Computed values

We ran LDA on Nb5VCoAg (Pmm2) and found that its calculated Eg is 0.00 eV.
When RhCo5Sc6 (Cmmm) is calculated with r2SCAN, the calculated Eg is 0.00 eV.
We ran r2SCAN on Sc2GeSe (I41/amd) and found that its calculated Eg is 0.00 eV.
We ran HSE06 on ordered PdSn0.5Ge0.5 (Pmn21) and found that its calculated Eg is 0.00 eV.
When LaTlI (P-3m1) is calculated with HSE06, the calculated Eg is 0.52 eV.
We ran HSE06 on Y6SiSe5 (C2/m) and found that its calculated Eg is 0.00 eV.
We ran r2SCAN on In2Ni9Ti (P4/mmm) and found that its calculated Eg is 0.00 eV.
When RbBrF (I4/mmm) is calculated with r2SCAN, the calculated Eg is 2.56 eV.
When RhCaH6 (R-3m) is calculated with HSE06, the calculated Eg is 0.00 eV.
When Cs2CrSe3 (Cmcm) is calculated with HSE06, the calculated Eg is 0.00 eV.
We ran r2SCAN on CuTi27P16 (Cm) and found that its calculated Eg is 0.00 eV.
We ran B1WC on ordered In0.5Al0.5Sb (Pmm2) and found that its calculated Eg is 1.20 eV.
Experimentally, ZrPd2Al (Fm-3m) has a band gap of 0 eV (Heusler, a metal, no gap). When Heusler ZrPd2Al (Fm-3m) is calculated with revTPSS, the calculated Eg is 0.00 eV.
When ordered AuI0.75Cl0.25 (Cmm2) is calculated with r2SCAN+rVV10, the calculated Eg is 1.44 eV.
When Fe3PtNi2 (P3m1) is calculated with PBEsol, the calculated Eg is 0.00 eV.
We ran r2SCAN on AmNa2S3 (C2/m) and found that its calculated Eg is 0.00 eV.